First-principles data

HSE06 gives C on Si's site next to S on C's site in 4H-SiC (space group P63mc) (remark: C_Si–S_C(+2) can rearrange into a lower defect; C_Si–S_C can rearrange into a lower defect) a binding energy for (C_{Si}-S_{C})²⁺ formed from C_{Si}⁰ + S_{C}²⁺ (positive means attraction) of 0.82 eV. r2SCAN gives Mn on Ga's site next to a vacancy of N in wurtzite GaN (space group P63mc) a binding energy for (Mn_{Ga}-v_{N})³⁺ formed from Mn_{Ga}²⁺ + v_{N}⁺ (positive means attraction) of -0.65 eV, a binding energy for (Mn_{Ga}-v_{N})²⁺ formed from Mn_{Ga}⁺ + v_{N}⁺ (positive means attraction) of -0.13 eV, a binding energy for (Mn_{Ga}-v_{N})⁺ formed from Mn_{Ga}⁰ + v_{N}⁺ (positive means attraction) of 0.53 eV, a binding energy for (Mn_{Ga}-v_{N})⁰ formed from Mn_{Ga}⁻ + v_{N}⁺ (positive means attraction) of 1.35 eV and a binding energy for (Mn_{Ga}-v_{N})⁻ formed from Mn_{Ga}⁻ + v_{N}⁰ (positive means attraction) of 1.46 eV. HSE06 predicts that a pair made of an Al atom occupying an In lattice site and a Mg atom occupying an In lattice site in cubic indium oxide (remark: the host may rearrange around Al_In–Mg_In(+2); the host may rearrange around Mg_In(+1)) has a binding energy for (Al_{In}-Mg_{In})²⁺ formed from Al_{In}⁺ + Mg_{In}⁺ (positive means attraction) of 0.08 eV. PBE0 predicts that a pair made of an O atom occupying a F lattice site and a missing Ca atom in cubic calcium fluoride (remark: the host may rearrange around O_F–v_Ca(-1); O_F–v_Ca can rearrange into a lower defect; the host may rearrange around O_F(+1)) has a binding energy for (O_{F}-v_{Ca})⁻ formed from O_{F}⁺ + v_{Ca}²⁻ (positive means attraction) of 1.80 eV. r2SCAN gives a pair made of a C atom occupying a N lattice site and a Li atom occupying an Al lattice site in wurtzite aluminum nitride (space group P6₃mc) (remark: C_N–Li_Al(+2) has rearranged away from the named sites; C_N–Li_Al can rearrange into a lower defect) a binding energy for (C_{N}-Li_{Al})²⁺ formed from C_{N}⁺ + Li_{Al}⁺ (positive means attraction) of 3.25 eV. r2SCAN predicts that a pair made of a substitutional Bi atom and interstitial H in c-silicon has a binding energy for (Bi_{Si}-Hᵢ)⁰ formed from Bi_{Si}⁺ + Hᵢ⁻ (positive means attraction) of 1.23 eV. r2SCAN predicts that Al on Ga's site next to Mg on Ga's site in beta-Ga2O3 (space group C2/m) has a binding energy for (Al_{Ga}-Mg_{Ga})⁰ formed from Al_{Ga}⁰ + Mg_{Ga}⁰ (positive means attraction) of 0.04 eV and a binding energy for (Al_{Ga}-Mg_{Ga})⁻ formed from Al_{Ga}⁰ + Mg_{Ga}⁻ (positive means attraction) of 0.02 eV. r2SCAN gives a pair made of an As atom occupying a Si lattice site and a C atom occupying a Si lattice site in α-quartz silica (remark: the host may rearrange around As_Si–C_Si(-1)) a binding energy for (As_{Si}-C_{Si})⁻ formed from As_{Si}⁻ + C_{Si}⁰ (positive means attraction) of 1.43 eV. r2SCAN predicts that a pair made of a C atom occupying an O lattice site and a Ge atom occupying a Zr lattice site in monoclinic zirconia has a binding energy for (C_{O}-Ge_{Zr})²⁺ formed from C_{O}²⁺ + Ge_{Zr}⁰ (positive means attraction) of 2.72 eV and a binding energy for (C_{O}-Ge_{Zr})²⁻ formed from C_{O}²⁻ + Ge_{Zr}⁰ (positive means attraction) of 1.37 eV. HSE06 predicts that a pair made of a Cl atom occupying a Te lattice site and a missing Te atom in zinc telluride (space group F4̄3m) (remark: the host may rearrange around Cl_Te–v_Te(+1); v_Te can rearrange into a lower defect) has a binding energy for (Cl_{Te}-v_{Te})⁺ formed from Cl_{Te}⁺ + v_{Te}⁰ (positive means attraction) of 0.47 eV. HSE06 predicts that a pair made of a C atom occupying a Si lattice site and a missing Si atom in zinc-blende SiGe (ordered alloy) (remark: C_Si–v_Si(0) can rearrange into a lower defect; C_Si–v_Si can rearrange into a lower defect; C_Si(0) can rearrange into a lower defect) has a binding energy for (C_{Si}-v_{Si})⁰ formed from C_{Si}⁰ + v_{Si}⁰ (positive means attraction) of 0.19 eV. r2SCAN predicts that a pair made of a Sn atom occupying a Zn lattice site and a missing O atom in wurtzite zinc oxide (space group P6₃mc) (remark: Sn_Zn–v_O(+4) may not be converged) has a binding energy for (Sn_{Zn}-v_{O})⁴⁺ formed from Sn_{Zn}²⁺ + v_{O}²⁺ (positive means attraction) of -2.06 eV. PBE0 predicts that a pair made of a F atom occupying an O lattice site and a missing Si atom in zirconium silicate (space group I4₁/amd) (remark: F_O–v_Si can rearrange into a lower defect; the host may rearrange around v_Si(-1); v_Si can rearrange into a lower defect) has a binding energy for (F_{O}-v_{Si})⁰ formed from F_{O}⁺ + v_{Si}⁻ (positive means attraction) of 2.45 eV. HSE06 predicts that a pair made of a Ca atom occupying an Al lattice site and interstitial Cu in α-alumina (remark: the host may rearrange around Ca_Al–Cu_i(-2); the host may rearrange around Cu_i(-1)) has a binding energy for Fermi level at the conduction band minimum (positive means attraction) of 0.36 eV. r2SCAN predicts that F on O's site next to a vacancy of Hf in monoclinic HfO2 (space group P21/c) (remark: the host may rearrange around F_O–v_Hf(0); the host may rearrange around v_Hf(-1)) has a binding energy for (F_{O}-v_{Hf})⁰ formed from F_{O}⁺ + v_{Hf}⁻ (positive means attraction) of 1.02 eV. r2SCAN predicts that a pair made of a Ge atom occupying a La lattice site and a missing La atom in hexagonal lanthanum oxide (space group P3̄m1) (remark: the host may rearrange around Ge_La–v_La(-4); Ge_La–v_La(-4) may not be converged; Ge_La–v_La can rearrange into a lower defect) has a binding energy for (Ge_{La}-v_{La})⁴⁻ formed from Ge_{La}⁻ + v_{La}³⁻ (positive means attraction) of 0.10 eV. HSE06 predicts that a pair made of a N atom occupying an O lattice site and a missing O atom in IGZO (space group P2/m) (ordered alloy) (remark: the host may rearrange around N_O–v_O(+4); N_O–v_O(+4) may not be converged; the host may rearrange around N_O(+2)) has a binding energy for (N_{O}-v_{O})⁴⁺ formed from N_{O}²⁺ + v_{O}²⁺ (positive means attraction) of -0.29 eV. HSE06 predicts that Si on Sc's site next to a vacancy of Sc in cubic Sc2O3 (space group Ia-3) has a binding energy for (Si_{Sc}-v_{Sc})²⁻ formed from Si_{Sc}⁺ + v_{Sc}³⁻ (positive means attraction) of 1.03 eV and a binding energy for (Si_{Sc}-v_{Sc})⁴⁻ formed from Si_{Sc}⁻ + v_{Sc}³⁻ (positive means attraction) of -0.09 eV. r2SCAN predicts that a pair made of an In atom occupying a Sn lattice site and a missing O atom in romarchite (tin monoxide) has a binding energy for (In_{Sn}-v_{O})⁺ formed from In_{Sn}⁻ + v_{O}²⁺ (positive means attraction) of 0.59 eV and a binding energy for (In_{Sn}-v_{O})⁻ formed from In_{Sn}⁻ + v_{O}⁰ (positive means attraction) of 0.08 eV. HSE06 gives a vacancy of W next to a vacancy of W in 2H-WSe2 (space group P63/mmc) (remark: v_W–v_W(-3) may not be converged) a binding energy for Fermi level at the conduction band minimum (positive means attraction) of 1.04 eV. r2SCAN gives a pair made of a Si atom occupying an Y lattice site and a Si atom occupying an Y lattice site in cubic yttrium oxide (remark: the host may rearrange around Si_Y–Si_Y(-2)) a binding energy for (Si_{Y}-Si_{Y})²⁻ formed from Si_{Y}⁻ + Si_{Y}⁻ (positive means attraction) of 0.50 eV. r2SCAN gives a pair made of a substitutional C atom and a substitutional S atom in alpha-germanium a binding energy for (C_{Ge}-S_{Ge})⁺ formed from C_{Ge}⁰ + S_{Ge}⁺ (positive means attraction) of 0.58 eV and a binding energy for (C_{Ge}-S_{Ge})⁰ formed from C_{Ge}⁰ + S_{Ge}⁰ (positive means attraction) of 0.75 eV. HSE06 predicts that As on C's site next to interstitial C in C (space group Fd-3m) has a binding energy for (As_{C}-Cᵢ)²⁺ formed from As_{C}⁺ + Cᵢ⁺ (positive means attraction) of 0.33 eV, a binding energy for (As_{C}-Cᵢ)⁺ formed from As_{C}⁺ + Cᵢ⁰ (positive means attraction) of 1.37 eV, a binding energy for (As_{C}-Cᵢ)⁰ formed from As_{C}⁺ + Cᵢ⁻ (positive means attraction) of 4.25 eV and a binding energy for (As_{C}-Cᵢ)⁻ formed from As_{C}⁰ + Cᵢ⁻ (positive means attraction) of 5.10 eV. PBE0 gives a pair made of a C atom occupying a N lattice site and interstitial H in hexagonal boron nitride (remark: C_N–H_i(-2) is lower with its parts further apart) a binding energy for (C_{N}-Hᵢ)²⁻ formed from C_{N}⁻ + Hᵢ⁻ (positive means attraction) of -0.72 eV. PBE0 predicts that a pair made of a F atom occupying an O lattice site and interstitial H in tetragonal germanium dioxide has a binding energy for (F_{O}-Hᵢ)²⁺ formed from F_{O}⁺ + Hᵢ⁺ (positive means attraction) of -0.29 eV. r2SCAN predicts that a pair made of a N atom occupying an O lattice site and a N atom occupying an O lattice site in anatase titanium dioxide (space group I4₁/amd) (remark: the host may rearrange around N_O(+3); a level of N_O–N_O may be missing) has a binding energy for (N_{O}-N_{O})²⁺ formed from N_{O}⁻ + N_{O}³⁺ (positive means attraction) of 3.61 eV.